We ran DFT-PBEsol on ScGaB2N4 (space group P-42m) and found that its volume of the unit cell (8 atoms) is 71.27 Å³. When hexagonal Hf4MgN2S (space group P-6m2) is calculated with DFT-PBEsol, the volume of the unit cell is 123.2 Å³ and the number of formula units Z is 1. We ran DFT-PBEsol on cubic Be3CdTe4 (space group P-43m) and found that its volume of the unit cell (Z = 1) is 199.0 Å³. When monoclinic Ca4GeS3Te2 (space group C2) is calculated with DFT-HSE06, the volume of the unit cell is 534.7 Å³ and the number of formula units Z is 2. We ran DFT-r2SCAN on tetragonal CaEuO8V2 (space group I-4m2) and found that its volume of the unit cell (Z = 2) is 333.8 Å³. When defect stannite HgIn2Te4 is calculated with BEEF-vdW, the volume of the unit cell is 530.6 Å³ and the number of atoms in the cell is 14. We ran MACE-MPA-0 (machine-learned potential) on O2Ti-II (space group Pbcn) and found that its volume of the unit cell (12 atoms) is 126.9 Å³. We ran DFT-PBEsol on rhombohedral C2NbTi (space group R-3m) and found that its volume of the unit cell (hexagonal axes, 24 atoms) is 251.5 Å³. We ran DFT-HSE06 on monoclinic Ba2Cu2Se5Zr (space group C2/m) and found that its volume of the unit cell is 506.6 Å³ and its number of formula units Z is 2. We ran DFT-r2SCAN on hexagonal Ga3Pt2Y (space group P6/mmm) and found that its volume of the unit cell (6 atoms) is 104.5 Å³. When tetragonal Na2OSb2Ti2 (space group I4/mmm) is calculated with vdW-DF-cx, the volume of the unit cell (14 atoms) is 281.8 Å³. When rhombohedral Ba2In2MnO6 (space group R-3m) is calculated with DFT-PBEsol, the volume of the unit cell (hexagonal axes, Z = 3) is 542.4 Å³. We ran DFT-r2SCAN on Li3MgPd2Ge2 (space group I-42d) and found that its volume of the unit cell (32 atoms) is 458.9 Å³. When rhombohedral Pb2PoS (space group R-3m) is calculated with DFT-r2SCAN, the volume of the unit cell (hexagonal axes) is 1145 Å³ and the number of atoms in the cell is 36. We ran r2SCAN+rVV10 on rhombohedral Br5Cs4K (space group R-3m) and found that its volume of the unit cell (hexagonal axes) is 1120 Å³ and its number of atoms in the cell is 30. When monoclinic F3HOSi (space group Pc) is calculated with r2SCAN+rVV10, the volume of the unit cell (12 atoms) is 110.6 Å³.